trigonal Ga2HgSi6S2 [P-3m1]
functional: HSE06
least vertical distance from the electrons' band to the next, near its edge, in HSE06, up to 5 eV: 0.04 eV
limited density-of-states mass of the electrons in HSE06: 0.23 mₑ

orthorhombic Bi2Se3 [Fddd], carriers: electrons
functional: HSE06
least vertical distance from the electrons' band to the next, near its edge, in HSE06, up to 5 eV: 0.00 eV